With HSE, we obtain for Al₂MgTe₄ (I-4) a calculated electronic band gap of 2.93 eV.

Calculations on CH₅B₉Br₅Cs (P4/nmm) with r²SCAN+rVV10 yield an energy separation ΔE to the next valence band of 0.00 eV.

Calculations on Pd₉Sn₂Ta (P4/mmm) with r²SCAN yield a CIE 1976 lightness of 84, a CIELAB a* of -3, a CIELAB b* (+ yellow, − blue) of 5 and a CIELAB chroma C* of 6.

Calculations on palladium(II) selenite (P2₁/m) with r²SCAN+rVV10 yield an average Bader volume of Pd of 17.9 Å³, an average Bader volume of Se of 15.3 Å³ and an average Bader volume of O of 13.7 Å³.

With r²SCAN+U, we obtain for Ba3NiGe2O8 (P-3m1) a per-atom electron population of the occupied Ge(4p) states of 1.0, a centroid of the occupied Ge 4p PDOS (E_VBM = 0) of -3.26 eV, a per-atom electron population of the occupied O(2p) states of 5.2 and a centroid of the occupied O 2p PDOS (E_VBM = 0) of -1.57 eV.

With r²SCAN+rVV10, we obtain for a-Si-Zr-O (cation ratio Si:Zr = 95:5) (remark: a learned potential made the glass) a ρ of 2.35 g/cm^3.

With GGA-PBEsol, we obtain for double perovskite La₂LiNbO₆ (-0.5% biaxial strain in the (001) plane) a static dielectric constant of 32.9.

With HSE, we obtain for C₉H₇CrNO₃ (P-1) a calculated electronic band gap of 4.05 eV.

With r²SCAN, we obtain for w-indium(III) nitride (+4.5% shear strain between [1-100] and [0001]) an E_strain of 4.964 meV atom⁻¹ and a shear stress of 2.268 GPa.

With r²SCAN, we obtain for alpha-magnesium diphosphate a high-frequency relative permittivity of 2.59, a vibrational part of the static dielectric constant of 3.94, an optical index n of 1.61, an optical birefringence of 0.018, an optical reflectivity at photon energies below E_g of 0.055 and an electronic polarisability of 9.91 Å³ per formula unit. In the lab, Mg2P2O7 (P21/c) shows a refractive index of 1.602.

With r²SCAN, we obtain for InLiSr (Imma) a nearest-neighbour Li–Li distance of 3.06 Å, a minimum lithium–indium bond distance d_min of 3.10 Å and a minimum strontium–indium bond distance d_min of 3.59 Å.

With r²SCAN, we obtain for GaAlSe3 (Cmc21) a powder d_eff of 5.35 pm/V, a max. d_SHG (all polarizations parallel) of 11.9 pm/V and a nonlinear optical Miller delta δ_M of 0.027 pm/V.

Calculations on the (110) surface of AgCu2PS4 (Pmn21) with r²SCAN yield a surface energy of 0.23 J/m^2.

Calculations on a film of Zr on AlGaAs₂(110) with r²SCAN yield an interface energy of -0.96 J/m^2.

With r²SCAN, we obtain for BaCa₄Sr (P2/m) a Drude plasma energy ħΩ_p of 1.26 eV, an rms band velocity at the Fermi level of 1.92 ×10⁵ m/s, a ρ_0 × λ of 67.7 ×10⁻¹⁶ Ω m², a lowest plasma frequency ω_p of 1.12 eV, a plasma frequency along the direction where it is highest of 1.40 eV and a ρλ along the most favorable axis of 58.0 ×10⁻¹⁶ Ω m².

With HSE, we obtain for the (0 1 0) face of CuInSSe (Cc) (Se-terminated, with In beneath, from the bulk band edges) a surface electron affinity (EA) of 4.64 eV.